We ran r2SCAN+rVV10 on F22 Ti1 Y6 (P-1) and found that its unit cell volume (116 atoms) is 1498 Å³.
We ran PBE+D3(BJ) on Cu1 O2 Sn1 (P4mm) and found that its unit cell volume is 61.04 Å³, its number of atoms in the cell is 4 and its volume per atom is 15.26 Å³.